First-principles data

EuCu2Sn2 (C2/m), on the lattice of CaCu2Sn2; hybrid DFT (HSE06); spin polarisation near the Fermi level: -0.59 %; largest spin moment on one atom: 6.960 μB
BiNiBaO6 (P312); DFT-PBEsol; spin polarisation near the Fermi level: -77.80 %; largest spin moment on one atom: 0.240 μB
VTiZr2N4 (R3m), Fe on the vanadium site, 1 of 4 replaced; DFT-PBEsol; spin polarisation near the Fermi level: 3.17 %; net spin moment of the cell: 4.355 μB; largest spin moment on one atom: 2.957 μB
MoTaSe3Te (Pmm2), Fe on the Mo site (next to 4 Se and 2 Te), 12.5% Fe doping; r2SCAN+rVV10; spin polarisation near the Fermi level: -5.88 %; net spin moment of the cell: 2.152 μB; largest spin moment on one atom: 2.443 μB
Pd5MnLi4 (P4/mmm); hybrid DFT (HSE06) (remark: not the ground state); spin polarisation near the Fermi level: -2.68 %; largest spin moment on one atom: 4.435 μB
Ni5Cu5Co2 (C2/m), +1.5% (001) biaxial strain; DFT-PBEsol; spin polarisation near the Fermi level: -53.47 %; largest spin moment on one atom: 1.729 μB; energy relative to the unstrained cell: 3.126 meV/atom; mean in-plane stress, positive in tension: 2.978 GPa
WMoHfO9 (P4mm); DFT (r2SCAN); spin polarisation near the Fermi level: -65.90 %; largest spin moment on one atom: 0.529 μB
perovskite FeSrO3, Zn on the Fe site, 1 of 8 replaced; DFT (r2SCAN) (remark: doubtful); spin polarisation near the Fermi level: 8.78 %
NiAu3 (I4/mmm), Pd substituting for Au (site 3 of 3), 8.33% Pd; DFT-PBEsol; spin polarisation near the Fermi level: -6.67 %; largest spin moment on one atom: 0.136 μB